| Compound | Symmetry | Theory | Result |
|---|---|---|---|
| CuHg2InSe4 | I-4 | LDA | volume of the conventional unit cell 412.4 Å³; number of formula units Z 2; volume per atom 25.78 Å³ |
| BaCuScSe₃ | Cmcm, no. 63 | r2SCAN | volume of the conventional unit cell 579.6 Å³; number of formula units Z 4 |
| TaW7 | P4/mmm | GFN1-xTB (tight binding) | volume of the conventional unit cell (Z = 1) 132.8 Å³ |
| chalcopyrite-type ZGP | - | AM05 | volume of the conventional unit cell (16 atoms) 316.5 Å³ |
| Sc₂AsSb | R3̄m, no. 166 | GAM | volume of the conventional unit cell (hexagonal axes) 278.6 Å³; number of formula units Z 3 |
| TiCoGe | P6̄2m, no. 189 | PBEsol | volume of the conventional unit cell 119.3 Å³; number of atoms in the cell 9 |
| In₂AlNSb₂ | P3m1, no. 156 | MS0 | volume of the conventional unit cell 155.4 Å³; number of formula units Z 1 |
| Rh₄Bi₃PS₄ | R3, no. 146 | r2SCAN | volume of the conventional unit cell (hexagonal axes) 675.7 Å³; number of atoms in the cell 36; volume per atom 18.77 Å³ |
| ZrPdSi | F4̄3m, no. 216 | PBEsol | volume of the conventional unit cell 219.8 Å³; number of formula units Z 4 |
| InGa₃PSb₃ | Pmm2, no. 25 | HSE06 | volume of the conventional unit cell 224.1 Å³; number of atoms in the cell 8 |
| SnGeSe₄ | C2/m, no. 12 | PBE+D3(BJ) | volume of the conventional unit cell (12 atoms) 286.3 Å³ |
| PtPd2Ga | Fmmm | HISS | volume of the conventional unit cell (32 atoms) 471.2 Å³ |
| BaCaGa₈ | Cmmm, no. 65 | MACE-MPA-0 (machine-learned potential) | volume of the conventional unit cell 443.8 Å³; number of atoms in the cell 20; volume per atom 22.19 Å³ |
| V₈Mo | I4/mmm, no. 139 | PBEsol | volume of the conventional unit cell 237.3 Å³; number of atoms in the cell 18 |
| hexagonal-diamond germanium | - | MACE-MPA-0 (machine-learned potential) | volume of the conventional unit cell 94.29 Å³; number of atoms in the cell 4 |
| KSr₂Mg₂O₂F₅ | I4/mmm, no. 139 | r2SCAN+rVV10 | volume of the conventional unit cell 313.9 Å³; number of formula units Z 2; volume per atom 13.08 Å³ |